According to r²SCAN, CrNiSi (Pnma) has an enthalpy of formation of -0.41 eV per atom.
At the r²SCAN level, Cs2Au (Cmcm) shows an enthalpy of formation of -0.22 eV per atom.
At the r²SCAN level, UCoGa5 (No. 123) shows an enthalpy of formation of -0.38 eV per atom.
According to r²SCAN, KWSe2 (No. 2) has an enthalpy of formation of -0.66 eV per atom.
According to GGA-PBEsol, Ga3AlP4 (No. 115) has an enthalpy of formation of -0.45 eV per atom.
At the r²SCAN level, NiGeS (Pmn21) shows an enthalpy of formation of -0.42 eV per atom.
At the r²SCAN level, CoPS (No. 14) shows an enthalpy of formation of -0.61 eV per atom.
At the r²SCAN level, NaCaN (P4/nmm) shows an enthalpy of formation of -0.32 eV per atom.
According to r2SCAN+rVV10, vacancy-ordered double perovskite Rb2HfBr6 has an enthalpy of formation of -1.86 eV per atom.
At the GGA-PBE level, HfTaN2 (No. 187) shows an enthalpy of formation of -1.38 eV per atom.
At the r2SCAN+U+rVV10 level, trirutile-type LiV2F6 shows an enthalpy of formation of -3.16 eV per atom.
According to r2SCAN+rVV10, NaGaTeS (No. 9) has an enthalpy of formation of -0.87 eV per atom.